According to r2SCAN, Hf6CN2 in C2/m has a magnetization M of 0.00 μB/atom.